Calculated properties

[r²SCAN] ZrRh(210) surface (No. 62), top layer Rh, then Zr: outward displacement of the outermost Rh atoms relative to the slab centre = -0.26 angstrom
[r²SCAN+U] NiInGaF6 (P312), (11-22) surface, ending in F over NiInGaF4: outward displacement of the outermost F atoms relative to the slab centre = 0.12 angstrom